Computed values

r2SCAN meta-GGA run on orthorhombic VRh5Ga4 [Cmmm, #65] finished: saturation magnetisation μ_0M_s = 0.013 T, spin polarization ratio at the Fermi level = -2 %
HSE06 hybrid DFT run on Mo3S5Te, Se substituting for S (site 3 of 5) in a sheet, 1 in 15 finished: calculated widest DOS gap near the Fermi level EF = 2.123 eV, calculated gap between the highest occupied and lowest unoccupied levels = 2.123 eV
r²SCAN+rVV10 run on NiAs-type MgTe [P63/mmc] (remark: without LO-TO splitting) finished: top zone-centre optical mode = 311 cm^-1
r²SCAN+rVV10 shifted to the HSE06 gap run on monoclinic C4H11BBrF4N [P21/m, #11] finished: photon energy hν at the 1 per micron onset of direct absorption = 6.95 eV, calculated E_onset − Eg = 0.28 eV, photon energy hν at the 10 per micron onset of direct absorption = 9.09 eV, direct contribution to the absorption coefficient at 589 nm = 0.00 per μm, ideal solar cell efficiency for a 0.5 μm thick absorber with direct absorption only = 0.0 %
r2SCAN meta-GGA run on Mg2ZnMoN4 [I-42m] (remark: signs depend on the cell's orientation) finished: ionic contribution to the electro-optic coefficient r41 = 0.35 pm/V, ionic contribution to the electro-optic coefficient r63 = -0.03 pm/V
r²SCAN+rVV10 run on monoclinic Rb3UPu2Te6 [C2/m, #12] finished: mean atoms-in-molecules (AIM) charge on Rb = 0.78 e, mean atoms-in-molecules (AIM) charge on U = 1.75 e, mean atoms-in-molecules (AIM) charge on Pu = 1.61 e, mean atoms-in-molecules (AIM) charge on Te = -1.22 e
r2SCAN meta-GGA run on monoclinic Ba2YTaO6 [C2/m, #12] finished: mean atomic volume = 15.1 Å³/atom
r²SCAN+rVV10 run on trigonal GaAl2As2Sb [P3m1, #156] finished: mean atomic volume = 24.7 Å³/atom
r²SCAN with HSE06 band edges run on tetragonal Ga2SiSe [I-42d, #122], Se_Si, in the growth that favours it most (remark: further charges may be stable) finished: energy of defect formation with the Fermi level at the gap centre = 1.08 eV
HSE06 hybrid DFT run on hexagonal La6InPb2 [P-62m, #189] finished: E_form = -0.56 eV per atom
r²SCAN+rVV10 run on monoclinic C5H5NCl2 [P21/m, #11] finished: m*h,b = 1.8 m0, hole effective mass at 5° from the a axis = 17 m0
r²SCAN+rVV10 run on CH3EuO7S [P41] finished: valence-band effective DOS at 300 K = 1.6e+21 cm⁻³, energy separation to the next valence band of the same spin = 0.00 eV, energy distance to the opposite-spin VBM = 0.15 eV